Simulation summary

1. Li₂PbMnBr₆ (space group R3, no. 146): r2SCAN+U+rVV10 electron density-of-states effective mass 2.5 m_0, effective DOS N_c (T = 300 K) 9.6e+19 cm⁻³, separation between the lowest conduction band and the next one of the same spin 0.08 eV, m_h 2.0 m_0, hole density-of-states effective mass 2.4 m_0, effective density of states in the valence band at 300 K 9.1e+19 cm⁻³